Computed values

CaHfO3 in Imma; DFT (r2SCAN); volume of the conventional unit cell 255.9 Å³; number of atoms in the cell 20